First-principles data

r²SCAN predicts that BaV2O6 (C222) has an a-axis hole effective mass of 2.1 m_0, an effective hole mass along the crystallographic c axis of 2.7 m_0 and an effective mass of holes in the b direction of 32 m_0.
r²SCAN gives Na2SrZrF8 (I-4) a valence-band hole effective mass within the ab plane of 25 m_0 and an effective hole mass along the crystallographic c axis of 7.8 m_0.